* GdBiO₂S (space group P3m1): DFT (r2SCAN) distance to the next valence band of its spin 0.38 eV
* CdFe₂AsO₄ (space group C2/c): r2SCAN+U distance to the next valence band of its spin 0.76 eV
* PdGeF₆ (space group P3̄1c): DFT (r2SCAN) distance to the next valence band of its spin 0.00 eV
* CeMo2SbO9 (space group C2/c): r2SCAN+U distance to the next valence band of its spin 0.00 eV, distance to the valence top of the other spin 2.29 eV
* Li2NiF4 (space group Imma): r2SCAN+U distance to the next valence band of its spin 0.00 eV
* AmTaF₇ (space group P2₁/m): DFT (r2SCAN) distance to the next valence band of its spin 0.00 eV
* SrCaCu(PO₄)₂ (space group P1̄): DFT (r2SCAN) distance to the next valence band of its spin 0.00 eV
* KAgPuCl₆ (space group P3̄1c): r2SCAN+rVV10 distance to the next valence band of its spin 0.00 eV